- Pa-3 RuTe2(100) on C2/c Y2SiO5(10-1): r2SCAN+rVV10 with HSE06 band edges valence offset (film less substrate) 2.46 eV, conduction offset (film less substrate) -3.40 eV
- Cu₂CrS₄ in I4̄2m: HSE06 with spin–orbit coupling undoped Seebeck coefficient (a, 600 K) 664 μV/K, undoped Seebeck coefficient (a, 900 K) 491 μV/K, undoped Seebeck coefficient (c, 600 K) -630 μV/K, undoped Seebeck coefficient (c, 900 K) -134 μV/K
- BaMg₂PtGe in I4mm: r2SCAN volume 24 Å³ per atom
- Ba₃Si₂As₄ in C2/c, tellurium atom occupying an arsenic lattice site (TeAs), at (0.24, 0.43, 0.25), Wyckoff 8f, defect E_form minimized over allowed chemical potentials: r2SCAN+rVV10 with HSE06 band edges formation energy with Fermi level at valence band top (charge +1) 0.20 eV, formation energy with Fermi level at valence band top (charge 0) 1.50 eV
- Cd₃HgS₂Te₂ in R3m: r2SCAN formation energy -0.5 eV per atom
- Na₃H₂Cl in P3̄m1: r2SCAN with spin–orbit coupling valence spin splitting 0.00 meV, valence spin splitting coefficient α 0.00 eV Å, conduction spin splitting 0.00 meV, conduction spin splitting coefficient α 0.00 eV Å
- AuBSe2 in I-42d: LDA calculated smallest direct gap 0.503 eV
- amorphous SiO2, Ca on Si's site: HSE06 (remark: this method failed its lab check; a learned potential made the glass; HSE06 spreads holes too much in silica) standard deviation over sites of the transition level above valence band (0/-1) 0.59 eV, standard deviation over sites of the transition level above valence band (-1/-2) 0.31 eV, standard deviation over sites of the transition level above valence band (0/-2) 0.42 eV
- SnGeO₃ in P2₁/c, 2D form, 2L: HSE06 surface ionization energy 6.4 eV
- indium oxide (In₂O₃) in Pbcn, tin atom occupying an indium lattice site (SnIn): r2SCAN with HSE06 band edges (remark: further charges may be stable; Its formation energy is below zero at every Fermi level, so either the crystal takes up this defect in bulk, or a competing phase that would limit it isn't listed) transition level above valence band (+1/0) 2.46 eV, transition level below conduction band (+1/0) 0.01 eV
- BeAl₂₇C₂₀As in Cm: G0W0 with spin-orbit coupling calculated band gap 1.6 eV
- Cs₂AmCl₆ in I4/mmm: r2SCAN+rVV10 mean Bader basin volume (Cs) 36.9 Å³, mean Bader basin volume (Am) 17.4 Å³, mean Bader basin volume (Cl) 32.2 Å³
- C₃₆H₃₀O₆ in P1̄: r2SCAN+rVV10 calculated band gap 2.3 eV
- amorphous 88SiO₂-12ZrO₂ (mol%): r2SCAN+rVV10 (remark: a learned potential made the glass; this method failed its lab check; its conductivities tend to be low) Allen-Feldman thermal conductivity at 300 K 0.818 W/(m K), thermal diffusivity at 300 K 0.498 mm²/s
- Ag₂HgSiTeSe₃ in Cm, p-type carriers: HSE06 with spin–orbit coupling Seebeck coefficient at 300 K (doping 1e+18 per cm³) 578 μV/K, Seebeck coefficient at 300 K (doping 1e+19 per cm³) 382 μV/K, Seebeck coefficient at 300 K (doping 1e+20 per cm³) 198 μV/K, Seebeck coefficient at 300 K (doping 1e+21 per cm³) 48 μV/K
- K₂Na₃LiI₆ in C2/m: r2SCAN+rVV10 mean Bader basin volume (K) 21.3 Å³, mean Bader basin volume (Na) 10.5 Å³, mean Bader basin volume (Li) 4.9 Å³, mean Bader basin volume (I) 57.3 Å³
- AgAu2GeSe4 in I222: r2SCAN+rVV10 reflectance (450 nm) 33 %, reflectance (550 nm) 32 %, reflectance (633 nm) 27 %, reflectance (650 nm) 26 %
- ZrSiO₄(110)/Ge₂ON₂(110) heterojunction: r2SCAN+rVV10 with HSE06 band edges valence offset (film less substrate) -1.93 eV, conduction offset (film less substrate) 0.10 eV
- Cs2Rb2CdAs2 in R-3m: r2SCAN+rVV10 energy above hull 0.0 meV/atom, cohesive energy 2.06 eV/atom, density 3.72 g/cm³
- Ti₃Mo₂Tc₂ in R3̄m: r2SCAN net magnetic moment 0.0 μB per atom
- GdNpCl₆ in C2: r2SCAN+rVV10 shifted to the HSE06 gap refractive index at long wavelengths 1.72, electronic permittivity 2.96, refractive index at 589 nm 1.75, birefringence at long wavelengths 0.071, birefringence at 589 nm 0.084, Abbe number 35
- LaSn2Ge in P4/mmm, 119Sn Mössbauer spectrum: r2SCAN isomer shift against CaSnO3 or SnO2 (Sn) 2.45 mm/s, quadrupole splitting (Sn) -1.34 mm/s, field gradient Vzz (Sn) 16.2 ×10²¹ V/m², field gradient's asymmetry (Sn) 0.03
- La₆SnSe₃S₂ in C2/m: r2SCAN+rVV10 states at the Fermi level per eV per atom of its element (La 5d) 0.63, states at the Fermi level per eV per atom of its element (La 4f) 0.14, states at the Fermi level per eV per atom of its element (Sn 5s) 0.002, states at the Fermi level per eV per atom of its element (Sn 5p) 0.18, states at the Fermi level per eV per atom of its element (Se 4p) 0.061, states at the Fermi level per eV per atom of its element (S 3p) 0.046
- Ag₄Au₂In₃ in P1̄: r2SCAN volume 19 Å³ per atom
- RbSmMo2O8 in Pbcn: r2SCAN (remark: 4f levels left out) energy above hull 0.0 meV/atom, density 4.60 g/cm³
- BaSrMgAs₂ in Cmc2₁: r2SCAN+rVV10 hole mass (along c) 0.45 m_e, hole mass (along a) 0.74 m_e, hole mass (along b) 1.4 m_e
- YScAu4 in P4/mmm: r2SCAN states at the Fermi level 0.35 per eV per atom
- Ce₄PaO₁₀ in I4/mmm: r2SCAN unscreened plasma energy of free electrons 0.67 eV, lowest plasmon 14.84 eV, sunlight absorbed by an opaque piece 81 %, daylight through a 10 nm film 88 %, mean interband ε2 from 800 to 2500 nm 0.65
- Sr3EuIrO6 in R-3c: r2SCAN mean Bader charge (Sr) 1.58 e, mean Bader charge (Eu) 1.80 e, mean Bader charge (Ir) 1.32 e, mean Bader charge (O) -1.31 e
- tribarium diantimonide (Ba₃Sb₂) in P3̄m1, at T = 300 K: r2SCAN+rVV10 lattice thermal conductivity (a) 1.2 W/(m K), lattice thermal conductivity (b) 1.2 W/(m K), lattice thermal conductivity (c) 1.1 W/(m K)
- Im-3m Cs(100) on Fm-3m TiN(100): r2SCAN+rVV10 work of separation 0.342 J/m², shortest distance across 3.28 Å, contact potential -0.719 eV
- KHg2F8 in C2/m: r2SCAN+rVV10 formation energy -1.5 eV per atom